Simulation summary

Hf2Zr2C3Cl2 [P-3m1, No. 164] | r2SCAN+rVV10 | share of sunlight that a flat surface absorbs 55 % | plasmonic quality −ε1/ε2 at 633 nm 0.01 | reflectance at 633 nm 28 % | transmittance of daylight through a film 10 nm thick 62 % | contrast of the reflectance between polarisations at 633 nm 36 points
Ba3Ir4In4 [I-43m, No. 217] | r2SCAN | density 9.56 g/cm³ | cohesive energy 4.44 eV/atom | states at Fermi level 0.90 per eV per atom